First-principles data

uranium monobismuthide (space group Pm-3m) by r2SCAN+rVV10 → Js 0.64 T, degree of spin polarisation at the Fermi energy 52 %
MoP4O12 (space group C2/c) by r2SCAN+U → 11 component of the elastic stiffness tensor in Voigt notation 52.7 GPa, 12 component of the elastic stiffness tensor in Voigt notation 27.5 GPa, 13 component of the elastic stiffness tensor in Voigt notation 17.7 GPa, 22 component of the elastic stiffness tensor in Voigt notation 81.0 GPa, 23 component of the elastic stiffness tensor in Voigt notation 55.6 GPa, 33 component of the elastic stiffness tensor in Voigt notation 101 GPa
AgMg2InSe4 (space group I-42m) by r2SCAN+rVV10 → dNN(Mg–Se) 2.57 Å, dNN(In–Se) 2.59 Å, dNN(Ag–Se) 2.65 Å
AlZn2Pt2RhZr3 (space group Amm2) by DFT (r2SCAN) → shear modulus G 45.4 GPa, elastic modulus 124 GPa, Poisson's ratio ν 0.37, D_calc 9.86 g/cm3, bulk modulus 156 GPa, universal elastic anisotropy index 1.9
AlWV2 (space group P4/mmm) by DFT (r2SCAN) → color coordinate L* 79, colour parameter a* 0.00, CIELAB yellow-blue coordinate b* -1, C* (CIELAB color) 1
EuPdZn (space group Pnma) by r2SCAN+U → average spin moment ms per Eu site including the moments it induces 7.16 μB
Tl2HfSe3 (space group P21/m), Nb on Hf's site by r2SCAN+rVV10 with HSE06 band edges → E_ZPL (hole capture, initial charge -1) 0.64 eV, lattice reorganization energy λ (h⁺ capture, initial q = -1) 0.32 eV, average phonon energy ⟨ħω⟩ for hole trapping at a defect of charge -1 20 meV, lower limit of the Huang-Rhys parameter for hole capture at q = -1 16.1, classical barrier ΔEb for non-radiative hole capture in the -1 charge state 0.08 eV, PL peak position for radiative hole capture by the -1 charge state 0.32 eV
Ga4PAsSb2 (space group Pmm2) by HISS → me* 0.10 m_0
PbLi2TeO6 (space group Pnn2) by DFT (r2SCAN) → electron density-of-states effective mass 0.45 m_0, CB effective density of states at 300 K 7.7e+18 cm^-3, splitting between the lowest and second-lowest conduction bands 1.41 eV, effective mass of holes 3.9 m_0, valence-band density-of-states effective mass 6.6 m_0, effective density of states in the valence band at 300 K 4.2e+20 cm^-3
cubic Li3Sb(100) with a CsCl-type SmRh(100) overlayer by r2SCAN+rVV10 (remark: this method failed a lab check: work of separation) → interface separation energy 2.14 J m-2
Al2MgSi6O16 (space group P1) by DFT (r2SCAN) → dNN(Si–O) 1.57 Å, dNN(Al–O) 1.71 Å, dNN(Mg–O) 1.95 Å
La4N2Se3 (space group C2/c) by PET-OMAD-S (machine-learned potential) → lowest zone-center optical phonon frequency (negative if imaginary) 51.65 cm^-1
Ru4MnCr (space group Amm2) by DFT (r2SCAN) → logarithmic volume derivative of the magnetic moment 1.73, bulk modulus 228 GPa
Ga2PtNiTi2 (space group P-6m2) by DFT (r2SCAN) → dNN(Ni–Ga) 2.47 Å, dNN(Pt–Ga) 2.47 Å, first-neighbor distance r(Ti–Ti) 2.64 Å
MoTa4Se10 (space group Cm) by r2SCAN+rVV10 → calculated fundamental gap including spin–orbit effects 0.00 eV
C13H19ClINO (space group P-1) by r2SCAN+rVV10 → magnitude of the N quadrupole coupling constant 1.00 MHz, position of the highest-frequency peak in the nitrogen NQR spectrum 0.909 MHz, EFG tensor eigenvalue Vzz for I 5.96 ×10²¹ V/m², asymmetry parameter η of the I EFG tensor 0.62, magnitude of the I quadrupole coupling constant 99.1 MHz, position of the highest-frequency peak in the iodine NQR spectrum 27.9 MHz
InGaAl2N4 (space group P-42m), at 2.5 GPa by hybrid DFT (HSE06) → calculated minimum direct band gap 3.219 eV
FeNbF6 (space group Fm-3m), -1% biaxial strain in the (001) plane by PET-OMat-S (machine-learned potential) → strain energy 2.027 meV per atom, average in-plane stress (tensile positive) -1.964 GPa
AgAuSc, (100) thin film, thickness of about 9 Å, with substitution of the outermost Ag by Pd by DFT (r2SCAN) → E_vac − EF 3.88 eV
ZrKTe2 (space group R3m) by hybrid DFT (HSE06) → calculated electronic band gap 0.00 eV
WBaF7 (space group P21/m) by r2SCAN+U (remark: has imaginary modes) → lowest phonon frequency ω_min (imaginary shown as negative) -85 cm^-1, ω_max 655 cm^-1, frequency of the highest longitudinal optical (LO) mode at the Γ point 655 cm^-1
Hf3Sc5As8 (space group R-3m) by hybrid DFT (HSE06) → calculated electronic band gap 0.00 eV
InAg2Ca (space group I4/mmm) by HISS → average volume per atom 22.0 Å3/atom
UNa2I6 (space group R-3) by r2SCAN+rVV10 → average Bader volume per Na atom 10.0 Å3, average Bader volume per U atom 21.8 Å3, average Bader volume per I atom 52.1 Å3